1. monoclinic Ca2CuTaO6 (P21/m, no. 11): r2SCAN Ca 3d PDOS at EF (states/eV/Ca atom) 0.003, Cu 3d PDOS at EF (states/eV/Cu atom) 0.17, Ta 5d PDOS at EF (states/eV/Ta atom) 0.004, O 2p PDOS at EF (states/eV/O atom) 0.057